First-principles data

[r²SCAN+U] CaFe4O6 (space group Cmcm), (001)-oriented surface, outermost layer O, subsurface Fe and, on the other side, outermost layer CaO, subsurface O: mean surface energy = 1.29 J/m², mean tensile surface stress averaged over directions = -0.8 N/m
[r2SCAN] SrAu2Al2 (space group P4/nmm), (001)-oriented surface, outermost layer half a plane of Sr, subsurface Al and, on the other side, outermost layer half a plane of Sr, subsurface Au: mean surface energy = 1.10 J/m², mean tensile surface stress averaged over directions = -0.3 N/m